Crystal, Symmetry, Method, Result
orthorhombic Mn2SiSe4, Pnma, r²SCAN, Cv(50 K) 60.2 J/(mol K); Cv(100 K) 114.1 J/(mol K); Cv(200 K) 150.5 J/(mol K); Cv(298 K) 162.4 J/(mol K); Cv(600 K) 171.5 J/(mol K); Cv(1000 K) 173.6 J/(mol K)
VW3S7Te, P3m1, PBEsol+DMFT, Sommerfeld coefficient γ 12.66 mJ/(mol K²)